Simulation summary

## La3Pd4Ga4 (Immm)
DFT-r2SCAN results
conventional cell volume: 474.5 Å³
number of atoms in the cell: 22
volume per atom: 21.57 Å³

## tetragonal UCu2Sn2 (P4/nmm)
DFT-r2SCAN results
conventional cell volume (10 atoms): 206.1 Å³

## BaCaMg6La4 (I4/mmm)
DFT-HSE06 results
conventional cell volume (24 atoms): 798.0 Å³

## Cs2BH4 (P21/m)
r2SCAN+rVV10 results
conventional cell volume (14 atoms): 410.5 Å³

## white tin (tin)
DFT (LDA) results
conventional cell volume (4 atoms): 106.6 Å³
volume per atom: 26.66 Å³

## tetragonal CaYZn (I4mm)
DFT-PBEsol results
conventional cell volume (Z = 2): 161.9 Å³

## rhombohedral CdAl4P4Te (R3m)
DFT-PBEsol results
conventional cell volume (hexagonal axes, 30 atoms): 677.7 Å³
volume per atom: 22.59 Å³

## orthorhombic RbKPuO4 (Cmcm)
DFT-r2SCAN results
conventional cell volume: 505.4 Å³
number of atoms in the cell: 28